First-principles data

| Formula | Space group | Case | Theory | Remark | Result |
|---|---|---|---|---|---|
| BiCdSrH | P4/nmm, no. 129 | - | r2SCAN | - | B_0 36 GPa |
| W2Si3As3S4 | P-6 | (10-12) surface | r2SCAN+D4 | may be polar | E_surf 0.9 J m⁻² |